Simulation summary

## B₆O₁₂SZn₄ (I-43m)
r²SCAN+rVV10 results
volume of the conventional unit cell: 440.2 Å³
number of atoms in the cell: 46

## Mo2SSe2Te (Pm)
rev-vdW-DF2 results
cell volume V: 253.3 Å³
number of formula units Z: 2
volume per atom: 21.11 Å³